Simulation summary

AuAl₂ with bismuth occupying 1 out of 14 aluminum sites by r2SCAN meta-GGA (remark: it fails the test of stability) → (V_compound − V_elements)/V_elements 7.87 %, formation energy relative to the pure elements -0.392 eV/atom, E(compound) − E(competing phases) 0.061 eV/atom